DFT results

Q: What does DFT-LDA give for Ga2In2As2PSb (P2)?
A: The cell volume is 204.4 Å³ and the number of formula units Z is 1.

Task: estimate the PET-OMat-S (machine-learned potential) result for monoclinic hafnium zirconium titanium nitride (HfZr3Ti2N6) (Cm).
Answer: unit cell volume (Z = 2) 270.9 Å³

Task: estimate the GGA-PBEsol result for orthorhombic HgZn2SSe2 (Imm2).
Answer: volume of the conventional unit cell 279.9 Å³ and number of formula units Z 2

Task: estimate the PET-MAD-S 1.6 (machine-learned potential) result for cubic palladium silver antimonide (Pd2AgSb) (Fm-3m).
Answer: unit cell volume (Z = 4) 276.3 Å³ and volume per atom 17.27 Å³